formula, symmetry, system, method, result
Au3BiS4, C2/m, -, HSE06, density of electronic states g(E) within roughly 0.2 eV on either side of the Fermi level 0.089 states/eV per atom
RbVO2(HPO4), Pbca, -, HSE06, "calculated smallest direct band-gap energy E_g,dir 3.85 eV; calculated E_g (with SOC) 3.85 eV"
FeIn(AsO4)2, I-4m2, -, r2SCAN+U and HSE06, high-frequency dielectric constant 4.10; lattice contribution to the static dielectric constant 12.8; index of refraction 2.03; linear birefringence 0.167; normal-incidence reflectance below the band gap 0.115; electronic contribution to the polarizability 16.7 Å³ per formula unit
Sn3W(PO4)6, R3, absolute temperature 300 K, r²SCAN, isochoric volumetric heat capacity 1.93 MJ/(m³ K)
Co2Ga3Sn, Fmm2, -, PBEsol, volume 15 Å3/atom
In5S5Cl, P21/m, -, HSE06, high-frequency dielectric constant 6.79; index of refraction 2.61; linear birefringence 0.116; normal-incidence reflectance below the band gap 0.198; electronic contribution to the polarizability 42.2 Å³ per formula unit
TaNb3In, C2/m, -, r²SCAN, (ρλ)_max (worst transport axis) 16.2 ×10⁻¹⁶ Ω m²
KSi, P-43n, -, r²SCAN, shear modulus 9.7 GPa; tensile modulus 24.5 GPa; ν 0.27; volumetric mass density 1.78 g/cc; bulk modulus (K) 17.8 GPa; universal anisotropy index (5G_V/G_R + K_V/K_R − 6) 0.13